Cs$_{2}$RbAsF$_{6}$ in Fm$\bar{3}$m, +1.6% uniaxial strain parallel to [110] / mBEEF / E$_{strained}$ − E$_{unstrained}$ 0.445 meV per atom / axial stress under uniaxial loading (tensile positive) 0.462 GPa
Cu4SiGeTe6 in Cm, -1.6% biaxial strain in the (100) plane / MACE-MPA-0 (machine-learned potential) / E$_{strained}$ − E$_{unstrained}$ 3.730 meV per atom / average in-plane stress (tensile positive) -1.391 GPa
2H-ScCuO$_{2}$, +1.5% uniaxial strain parallel to [0001] / r2SCAN / E$_{strained}$ − E$_{unstrained}$ 2.773 meV per atom / axial stress under uniaxial loading (tensile positive) 4.771 GPa
Ca$_{2}$N$_{2}$S in C2/c, +1.6% uniaxial strain parallel to [010] / HSE06 / E$_{strained}$ − E$_{unstrained}$ 0.587 meV per atom / axial stress under uniaxial loading (tensile positive) 0.645 GPa
Pb3ZrTiRuO9 in Amm2, +2.4% biaxial strain in the (100) plane / MACE-MPA-0 (machine-learned potential) / E$_{strained}$ − E$_{unstrained}$ 6.773 meV per atom / average in-plane stress (tensile positive) 3.040 GPa
RbLiCd$_{3}$O$_{4}$ in Cm, -0.5% uniaxial strain parallel to [010] / MACE-MPA-0 (machine-learned potential) / E$_{strained}$ − E$_{unstrained}$ 0.087 meV per atom / axial stress under uniaxial loading (tensile positive) -0.337 GPa
VFeNi$_{2}$ in P4/mmm, -0.5% isotropic strain within the (001) plane / PET-OMat-S (machine-learned potential) / E$_{strained}$ − E$_{unstrained}$ 0.452 meV per atom / average in-plane stress (tensile positive) -1.269 GPa
MgCd$_{2}$S$_{2}$Te in P3m1, +4.5% biaxial strain parallel to (0001), zero out-of-plane strain / PBEsol / E$_{strained}$ − E$_{unstrained}$ 34.60 meV per atom / average in-plane stress (tensile positive) 4.308 GPa
Ag2HgGeTe4 in I-4, +0.75% biaxial strain in the (001) plane / r2SCAN / E$_{strained}$ − E$_{unstrained}$ 0.417 meV per atom / average in-plane stress (tensile positive) 0.271 GPa
WMoS3Se in P3m1, +1.2% uniaxial strain along [0001] / rev-vdW-DF2 / E$_{strained}$ − E$_{unstrained}$ 0.211 meV per atom / axial stress under uniaxial loading (tensile positive) 0.539 GPa
stannite Cu2HgSnSe4 in I-42m, -1.2% biaxial strain in the (001) plane / PBEsol / E$_{strained}$ − E$_{unstrained}$ 1.398 meV per atom / average in-plane stress (tensile positive) -0.726 GPa
NaCl-type CdS, +4.5% uniaxial strain parallel to [001] / r2SCAN / E$_{strained}$ − E$_{unstrained}$ 11.28 meV per atom / axial stress under uniaxial loading (tensile positive) 3.697 GPa
Ge2S3Se in Pm, +2% biaxial strain in the (100) plane, other dimensions held / r2SCAN+rVV10 / E$_{strained}$ − E$_{unstrained}$ 9.927 meV per atom / average in-plane stress (tensile positive) 3.671 GPa
In3Al2GaSb6 in P31m, -0.75% biaxial strain in the (0001) plane / r2SCAN / E$_{strained}$ − E$_{unstrained}$ 1.249 meV per atom / average in-plane stress (tensile positive) -0.839 GPa
A15 Mo$_{3}$Sn in Pm$\bar{3}$n, -1.6% isotropic strain within the (110) plane / PET-MAD-S 1.6 (machine-learned potential) / E$_{strained}$ − E$_{unstrained}$ 9.844 meV per atom / average in-plane stress (tensile positive) -6.061 GPa
MoPt$_{3}$ in Pmmn, +0.8% isotropic strain within the (100) plane / MEAM (force field) / E$_{strained}$ − E$_{unstrained}$ 2.100 meV per atom / average in-plane stress (tensile positive) 2.694 GPa